r2SCAN+rVV10 run on K2SiTe5 (I4/mcm) finished: volume of the unit cell (Z = 4) = 1072 Å³
DFT-PBEsol run on TaNb₃N₄ (P-6m2) finished: volume of the unit cell = 85.18 Å³, number of formula units Z = 1
MS0 run on TaTi₃C₂Si₂ (Pmm2) finished: volume of the unit cell (8 atoms) = 110.5 Å³, volume per atom = 13.81 Å³
DFT (LDA) run on AgGa₇ (Fm-3m) finished: volume of the unit cell (32 atoms) = 540.4 Å³
BEEF-vdW run on α-elemental iron finished: volume of the unit cell = 23.34 Å³, number of atoms in the cell = 2
r2SCAN+D4 run on Al₅P₄Sb (I-4) finished: volume of the unit cell = 437.0 Å³, number of atoms in the cell = 20, volume per atom = 21.85 Å³
r2SCAN+SOC run on ZrNbVN₃ (Cm) finished: volume of the unit cell = 127.6 Å³, number of atoms in the cell = 12
DFT-r2SCAN run on GdScO₂ (R-3m) finished: volume of the unit cell (hexagonal axes, Z = 3) = 208.7 Å³, volume per atom = 17.39 Å³
DFT-PBE run on Mg₂HfGeO₆ (Cm) finished: volume of the unit cell (Z = 2) = 230.4 Å³
DFT-r2SCAN run on manganous oxide (R3m) (remark: not the ground state) finished: volume of the unit cell (hexagonal axes, 18 atoms) = 244.8 Å³
DFT-PBE run on Al₃In₂N₃Sb₂ (Cm) finished: volume of the unit cell = 384.7 Å³, number of formula units Z = 2
DFT-r2SCAN run on magnesium ditantalate (Pbcn) finished: volume of the unit cell = 415.8 Å³, number of atoms in the cell = 36
DFT-PBEsol run on CaZrPb2O6 (F-43m) finished: volume of the unit cell (Z = 4) = 577.0 Å³
DFT-r2SCAN run on Ba2WAlO6 (Fm-3m) finished: volume of the unit cell (40 atoms) = 498.1 Å³
r2SCAN+D3(BJ)+SOC run on NaAgZnSnS₄ (I-4) finished: volume of the unit cell = 372.3 Å³, number of atoms in the cell = 16
PET-MAD-S 1.6 (machine-learned potential) run on Cu2HgSiSeS3 (Cm) finished: volume of the unit cell (Z = 2) = 320.0 Å³